Simulation summary

DFT (PBEsol) gives Cd3 S2 Se1 in R3m a unit cell volume (hexagonal axes, 18 atoms) of 464.5 Å³ and a volume per atom of 25.81 Å³.